DFT results

sulvanite NbCu3Te4 in P-43m by r²SCAN+rVV10 -> cell volume 205.9 Å³, number of atoms in the cell 8
Zr3Fe2Cu in P4/mmm by DFT (PBEsol) -> cell volume 94.79 Å³, number of atoms in the cell 6
TlCr3B4 in Pmmm by PET-OMat-S (machine-learned potential) -> unit cell volume (8 atoms) 82.20 Å³
ZnNiSrGe2 in I4mm by MACE-MPA-0 (machine-learned potential) -> unit-cell volume 194.3 Å³, number of atoms in the cell 10
VAg3S4 in P-43m by r²SCAN+rVV10 -> unit cell volume (Z = 1) 207.7 Å³
GaNiCuO4 in Imma by DFT (r2SCAN) -> unit cell volume (28 atoms) 278.6 Å³
LiSbO2 in R-3m by PBE+D3(BJ) -> unit cell volume (hexagonal axes) 152.6 Å³, number of formula units Z 3, volume per atom 12.72 Å³
BeZnCd2S4 in P-42m by r²SCAN+D4 -> cell volume 164.2 Å³, number of formula units Z 1
Mg (magnesium) in I4/mmm by DFT (LDA) -> volume of the conventional unit cell 43.21 Å³, number of atoms in the cell 2
Hf2N in I41/amd by SevenNet-0 (machine-learned potential) -> unit cell volume (12 atoms) 191.3 Å³
ZnMgTeSe in I2_12_12_1 by r²SCAN+rVV10 -> unit cell volume (16 atoms) 437.1 Å³
InGa3S6 in R3 by PET-OMat-S (machine-learned potential) -> volume of the conventional unit cell (hexagonal axes) 593.5 Å³, number of atoms in the cell 30
AlHf4N3 in P6_3/mmc by PET-OMAD-S (machine-learned potential) -> unit cell volume 214.6 Å³, number of atoms in the cell 16
Ta3Ti3Ge4 in Amm2 by PET-OMat-S (machine-learned potential) -> conventional cell volume 327.8 Å³, number of atoms in the cell 20
Lu3SmS8 in P1 by SevenNet-0 (machine-learned potential) -> volume of the unit cell 236.7 Å³, number of atoms in the cell 12
Mn2BaP2 in I4/mmm by optB88-vdW -> conventional cell volume 199.1 Å³, number of atoms in the cell 10